compound	space group	functional	remark	result
GaGe	I-4m2, no. 119	DFT (PBEsol)	-	unit cell volume 72.59 Å³; number of formula units Z 2
Li2NaInCl6	R3	r2SCAN meta-GGA	-	unit cell volume (hexagonal axes, Z = 3) 661.7 Å³; volume per atom 22.06 Å³
PdAs<sub>2</sub>S<sub>6</sub>	C2/m, no. 12	rev-vdW-DF2	-	cell volume 356.2 Å³; number of atoms in the cell 18
TaNbS5	Pmn21	MACE-MPA-0+D3(BJ) (machine-learned potential)	doubtful: it relaxed to a cell whose proportions differ from the given one's by over 8%	unit cell volume (Z = 2) 394.6 Å³
ZnCdTe2	Cm	HSE06 hybrid DFT	-	volume of the unit cell 512.5 Å³; number of formula units Z 4
LiCu<sub>2</sub>O<sub>2</sub>	Pnma, no. 62	r2SCAN meta-GGA	-	unit cell volume 200.0 Å³; number of formula units Z 4
C<sub>18</sub>H<sub>20</sub>CoN<sub>4</sub>O<sub>6</sub>	P-1, no. 2	r2SCAN+rVV10	-	volume of the conventional unit cell (Z = 1) 434.6 Å³
Co<sub>3</sub>AgC	Pm-3m, no. 221	MACE-MPA-0 (machine-learned potential)	-	cell volume V (5 atoms) 54.86 Å³
iron disilicide	P4<sub>2</sub>/mnm, no. 136	DFT (PBEsol)	-	unit cell volume 86.24 Å³; number of atoms in the cell 6; volume per atom 14.37 Å³
SrNiPdSn	P-6m2, no. 187	r2SCAN meta-GGA	-	conventional cell volume 183.5 Å³; number of formula units Z 2
C<sub>8</sub>H<sub>10</sub>	Pbca, no. 61	PET-OMat-S+D3(BJ) (machine-learned potential)	-	unit-cell volume (72 atoms) 678.6 Å³
MgCd<sub>4</sub>Hg<sub>3</sub>S<sub>8</sub>	P3m1, no. 156	N12	-	cell volume 396.5 Å³; number of formula units Z 1; volume per atom 24.78 Å³
Pt4Al3Sn5	P-43m	r2SCAN-L	-	unit-cell volume (Z = 1) 247.8 Å³; volume per atom 20.65 Å³
ScCu<sub>2</sub>In<sub>5</sub>	Cmcm, no. 63	r2SCAN meta-GGA	-	cell volume V 661.1 Å³; number of atoms in the cell 32; volume per atom 20.66 Å³
ScAu<sub>4</sub>Zn	P-1, no. 2	HSE03	-	cell volume V 105.7 Å³; number of atoms in the cell 6
platinum disulphide	Pa-3, no. 205	DFT-LDA	-	conventional cell volume (Z = 4) 192.9 Å³
Ag<sub>2</sub>Al	Cm, no. 8	HSE06 hybrid DFT	-	volume of the unit cell (Z = 4) 202.6 Å³
CdMgZnO<sub>3</sub>	P1, no. 1	DFT (PBEsol)	-	volume of the conventional unit cell 158.1 Å³; number of atoms in the cell 12
Ir8SiGe3	Pm	DFT (PBEsol)	-	unit-cell volume (12 atoms) 167.0 Å³; volume per atom 13.92 Å³
vanadium(IV) oxide	Cmcm, no. 63	r2SCAN+U	-	cell volume V (36 atoms) 659.2 Å³
SnGeO4	Pmn21	MACE-MPA-0+D3(BJ) (machine-learned potential)	-	conventional cell volume 131.4 Å³; number of formula units Z 2
TaMn4Rh	F-43m	WC	-	volume of the unit cell (24 atoms) 292.0 Å³; volume per atom 12.17 Å³
TaAu3Zn2	P4/mmm	r2SCAN meta-GGA	-	unit-cell volume (6 atoms) 97.21 Å³
BaSrZnGaPO3	P4/nmm	HSE06+D3	-	cell volume 245.1 Å³; number of atoms in the cell 16